trigonal SnPb₅S₆ [P-31m]
functional: PET-OMat-S (machine-learned potential)
lowest optical phonon at the zone centre (negative if imaginary): -86.26 cm⁻¹

tetragonal Ti₁₀CrSb₅ [I422]
functional: r2SCAN meta-GGA
states at the Fermi level: 0.78 per eV per atom

tetragonal CsRb₂ReO₄ [I-4], +1.6% biaxial strain in the (001) plane
functional: MACE-MPA-0+D3(BJ) (machine-learned potential)
energy relative to the unstrained cell: 2.188 meV/atom
mean in-plane stress, positive in tension: 0.982 GPa

hexagonal Li₂CuAs [P6₃/mmc]
functional: HSE06 with spin–orbit coupling
undoped carriers of each sign (300 K): 2.1e+20 per cm³
undoped carriers of each sign (600 K): 2.3e+20 per cm³
undoped carriers of each sign (900 K): 2.6e+20 per cm³